DFT results

| formula | symmetry | method | result |
|---|---|---|---|
| rhombohedral Ag2 I2 Pb1 Se1 | R3m, No. 160 | HSE06 | calculated least direct gap 1.21 eV |
| trigonal Cl1 Ir1 Te1 | P-3m1, No. 164 | HSE06 | calculated least direct gap 2.42 eV |
| K2BeTiO4 | P21 | r2SCAN | calculated least direct gap 5.18 eV |
| Al2SnSb2 | Pnma | HSE06+D3 | calculated least direct gap 1.25 eV; density 4.72 g/cm³; energy above competing phases 39 meV/atom |
| tetragonal Ba1 Li1 P2 Y1 | I-4m2, No. 119 | HSEsol | calculated least direct gap 1.21 eV; density 3.91 g/cm³ |
| triclinic O14 P4 Sr1 V2 | P-1, No. 2 | r2SCAN+U | calculated least direct gap 1.57 eV |
| tetragonal Ga1 I5 Pb1 | I-4, No. 82 | HSE06 | calculated least direct gap 2.43 eV |
| trigonal Br6 Sr1 Th1 | P-31c, No. 163 | HSE06 | calculated least direct gap 5.53 eV |
| hexagonal F6 Hg1 K1 Lu1 | P-6, No. 174 | HSE06 | calculated least direct gap 5.46 eV |
| tetragonal Cl4 Hg1 Zn1 | P-42c, No. 112 | HSE06+D3 | calculated least direct gap 3.93 eV; density 4.30 g/cm³ |
| cubic Cl1 H1 Na6 Se2 | Fm-3m, No. 225 | HSE06 | calculated least direct gap 3.84 eV |
| monoclinic Ba1 Hg2 O4 Sr1 | C2/m, No. 12 | HSEsol | calculated least direct gap 3.95 eV; density 6.72 g/cm³; energy above competing phases 7 meV/atom |
| AcCuNb2O7 | Amm2 | HSE06 | calculated least direct gap 1.02 eV |
| tetragonal As1 B1 Si2 | I-42d, No. 122 | r2SCAN | calculated least direct gap 0.26 eV |
| orthorhombic As7 Ba1 Li1 | Ama2, No. 40 | r2SCAN+rVV10 | calculated least direct gap 1.29 eV |
| rhombohedral As1 Cl6 Rb1 | R-3, No. 148 | HSE06 | calculated least direct gap 2.65 eV |